At the DFT-r2SCAN level, monoclinic CaLaCo in C2/m, No. 12 shows an avg. spin mag. moment per Co integration sphere of 1.46 μB.
According to DFT-r2SCAN, tetragonal TaCo2Cu in P4/mmm, No. 123 (remark: With all its spins parallel, the crystal lies 4.2 meV per spin above this order in r2SCAN, which is far less than in the model. So its spins don't follow the model, and none of these values can be relied on) has an avg. spin mag. moment per Co integration sphere of 0.50 μB.